NaScAg2Cl6 (space group R3) by PBEsol => Voigt–Reuss–Hill shear modulus 8.19 GPa, VRH-averaged elastic modulus E 22.78 GPa, stiffness matrix element C11 48.07 GPa, stiffness matrix element C12 31.60 GPa, stiffness matrix element C13 28.13 GPa
hexagonal AuTi4AsN2 (space group P-6m2) by MACE-MPA-0 (machine-learned potential) => Voigt–Reuss–Hill shear modulus 71.71 GPa, VRH-averaged elastic modulus E 188.4 GPa, stiffness matrix element C11 269.9 GPa, stiffness matrix element C12 107.3 GPa, stiffness matrix element C13 128.0 GPa, stiffness matrix element C33 249.4 GPa
monoclinic Al3InAsSb3 (space group Pm) by PET-MAD-S 1.6 (machine-learned potential) => Voigt–Reuss–Hill shear modulus 25.98 GPa, VRH-averaged elastic modulus E 66.85 GPa, ν (Hill average) 0.286, estimated Vickers hardness (empirical correlation) 3.923 GPa, polycrystalline longitudinal sound velocity 4.373 km s⁻¹, polycrystalline transverse sound velocity 2.392 km s⁻¹
rhombohedral Ga4Te2SeS (space group R3m) by PET-OMAD-S+D3(BJ) (machine-learned potential) => Voigt–Reuss–Hill shear modulus 21.95 GPa, VRH-averaged elastic modulus E 54.74 GPa, stiffness matrix element C11 86.40 GPa, stiffness matrix element C12 25.37 GPa, stiffness matrix element C13 17.18 GPa, stiffness matrix element C33 47.75 GPa